First-principles data

We ran r2SCAN+rVV10 on MgSO3·5H2O [P1] and found that its unit cell volume is 162.4 Å³, its number of formula units Z is 1 and its volume per atom is 8.120 Å³.
When hexagonal ordered Hf$_{0.5}$Zr$_{0.5}$SeTe [P$\bar{6}$m2] is calculated with BEEF-vdW, the unit cell volume is 182.6 Å³ and the number of atoms in the cell is 6.